r²SCAN+rVV10 run on Sc2TeSe2 in R-3m finished: volume of the conventional unit cell (hexagonal axes, Z = 6) = 772.8 Å³, volume per atom = 25.76 Å³